Computed values

r2SCAN run on MnFe2Ru (I4/mmm) finished: DOS within ~0.2 eV of E_F = 1.462 states/eV per atom, average Fermi velocity = 3.408 10⁵ m/s, G_H = 154.6 GPa, Young's modulus (Voigt–Reuss–Hill average) = 398.8 GPa, elastic stiffness c11 = 428.2 GPa, elastic stiffness c12 = 266.6 GPa